First-principles data

compound  space group  functional  result
trigonal Rb2PtC6N6  P-31m  PBEsol  unit cell volume 347.8 Å³; number of atoms in the cell 15
triclinic AlPO2Se2  P1  r2SCAN+D3(BJ)  volume of the conventional unit cell 124.3 Å³; number of formula units Z 1
tetragonal Cr9CoB6  I4/m  PBEsol  unit cell volume (Z = 2) 282.6 Å³
cubic YP  Fm-3m  LDA  unit cell volume 171.6 Å³; number of atoms in the cell 8